DFT results

zircon-type HfSiO4, Al substitutional on Si; DFT (r2SCAN); charge-state transition level (0/−) referenced to the VBM: 0.15 eV
monoclinic HfO2 (P21/c), S on O's site next to Si on Hf's site; hybrid DFT (HSE06) (remark: the host may rearrange around S_O–Si_Hf(+8); S_O–Si_Hf(+8) may not be converged; S_O–Si_Hf(+4) has rearranged away from the named sites; a level of S_O–Si_Hf may be missing); charge-state transition level (8+/4+) referenced to the VBM: 0.66 eV; charge-state transition level (8+/4+) under the CBM: 5.02 eV
Ti2Ni2AlBi (I-42d), Te substitutional on Bi; r2SCAN with HSE06 band edges; charge-state transition level (+/0) referenced to the VBM: 0.65 eV; charge-state transition level (+/0) under the CBM: 0.01 eV
In40O60 glass (at.%), Mo substitutional on In, average over sites; DFT (r2SCAN) (remark: the same calculation in HSE06 failed its lab check; a learned potential made the glass); charge-state transition level (3+/2+) referenced to the VBM: 1.34 eV
CuSi2P3 (Cc), interstitial Cu; r2SCAN with HSE06 band edges; charge-state transition level (+/0) referenced to the VBM: 0.94 eV; charge-state transition level (+/0) under the CBM: 0.04 eV
Bi4V2O11 (Cm), interstitial H; r2SCAN with HSE06 band edges (remark: further charges may be stable; The perfect crystal gains by a distortion that a defect or a carrier set off in another calculation, so it is probably unstable at 0 K, and these numbers are for the undistorted form); charge-state transition level (+/0) referenced to the VBM: 2.79 eV; charge-state transition level (+/0) under the CBM: 0.91 eV
hexagonal La2O3 (P-3m1), Y–Ge complex (Y_La–Ge_La); DFT (r2SCAN) (remark: Ge_La–Y_La(-1) has rearranged away from the named sites; the host may rearrange around Ge_La–Y_La(-1); the host may rearrange around Ge_La–Y_La(-3)); charge-state transition level (−/3−) referenced to the VBM: 3.77 eV
Ba4PtTi2O10 (Cmce), Pt-on-Ba antisite, 8f site at (0, 0.23, 0.1); r2SCAN with HSE06 band edges; charge-state transition level (2+/+) referenced to the VBM: 0.47 eV; charge-state transition level (2+/+) under the CBM: 3.23 eV; charge-state transition level (+/0) referenced to the VBM: 1.10 eV; charge-state transition level (+/0) under the CBM: 2.61 eV; charge-state transition level (0/2−) referenced to the VBM: 2.19 eV; charge-state transition level (0/2−) under the CBM: 1.52 eV
molybdenite (MoS2) (P63/mmc), Sb substitutional on S; r2SCAN+rVV10 with HSE06 band edges; charge-state transition level (0/−) referenced to the VBM: 0.09 eV
stannite Cu2BeSnS4, N substitutional on S; r2SCAN with HSE06 band edges; charge-state transition level (0/−) referenced to the VBM: 0.80 eV; charge-state transition level (0/−) under the CBM: 0.36 eV
Ga2GeTe (I-42d), N substitutional on Te; hybrid DFT (HSE06); charge-state transition level (0/−) referenced to the VBM: 0.01 eV; charge-state transition level (0/−) under the CBM: 1.12 eV
Ba8In8O19 (Cm), interstitial H; DD-RSH-CAM; charge-state transition level (+/−) referenced to the VBM: 2.65 eV; charge-state transition level (+/−) under the CBM: 0.76 eV